Computed values

| Crystal | Symmetry | Method | Remark | ΔHf [eV per atom] |
|---|---|---|---|---|
| CaZrPb2O6 | F-43m | PBEsol | - | -2.1 |
| NiMnFeSe3 | P21/m | r²SCAN+rVV10 | - | -0.5 |
| CsNpS5Sc | Cmcm, no. 63 | r²SCAN+rVV10 | - | -1.8 |
| Co9MnV2 | P4/mmm, no. 123 | r²SCAN | - | 0.0 |
| Ag3Br2Cl6Te | C2/m, no. 12 | r²SCAN+rVV10 | - | -0.6 |
| Cd2LaLi2Sb4Sc | P-3m1, no. 164 | PBEsol | - | -0.6 |
| InSe3Sn | P-1, no. 2 | PET-OMat-S (machine-learned potential) | - | -0.4 |
| ordered InP0.4As0.2Sb0.4 | R3m, no. 160 | PBEsol | - | -0.1 |
| Ca2O6RhRu | C2/m, no. 12 | mBEEF | doubtful: the cells may be in different spin or electronic states, so their differences needn't come from the stated change | -2.0 |
| RbZnVCl6 | C2 | r²SCAN+U+rVV10 | - | -1.6 |
| Bi2Ca2O2Se3 | C2/m, no. 12 | r²SCAN | - | -1.7 |
| Au2CuGe4 | R-3m, no. 166 | HSE06 | - | 0.2 |
| Cl5Cs3Pd | P4/mbm, no. 127 | r²SCAN+rVV10 | - | -1.8 |
| Cu5Pd4Si | P-1, no. 2 | r²SCAN | - | -0.3 |
| C26H40FeN2O2 | P-1, no. 2 | r²SCAN+rVV10 | - | -0.2 |
| ordered Zn0.75Hg0.25Se | Cm, no. 8 | PBEsol | - | -0.5 |